| formula | space group | theory | opposite-spin valence band edge below the VBM [eV] | opposite-spin CBM relative to the overall CBM [eV] |
|---|---|---|---|---|
| triclinic C<sub>40</sub>H<sub>28</sub>MnN<sub>2</sub>O<sub>6</sub> | P-1 | r2SCAN+rVV10 | 0.93 | 0.04 |